r²SCAN+rVV10 with HSE06 band edges gives a tetragonal Cu2ZnSiTe4(001)/orthorhombic BiInO3(110) junction a valence-band edge of the film above that of the substrate of 2.57 eV.
HSE06 gives BaSrZn2Si2 (P-3m1) (remark: doubtful: the k-mesh, or the interpolation on it, may be too coarse) a density of states N(E) averaged over approximately EF ± 0.2 eV of 0.145 states/eV per atom.